Computed values

ZrCuSiAs-type LaMnAsO; r2SCAN meta-GGA; density ρ: 6.15 g/cm3; energy above the convex hull of competing phases: -174 meV atom⁻¹; atomization energy per atom: 5.42 eV per atom
LaYHfSe5 in Cmc2_1; r²SCAN+rVV10; density ρ: 6.22 g/cm3; energy above the convex hull of competing phases: 60 meV atom⁻¹; atomization energy per atom: 5.55 eV per atom
Ba2Ir2S5 in P3; r2SCAN meta-GGA; density ρ: 6.08 g/cm3; energy above the convex hull of competing phases: 139 meV atom⁻¹; atomization energy per atom: 4.91 eV per atom; DOS at the Fermi level: 0.16 per eV per atom
K4ZnMnV4O14 in P4_2/m; r²SCAN+U; density ρ: 2.91 g/cm3; energy above the convex hull of competing phases: 1 meV atom⁻¹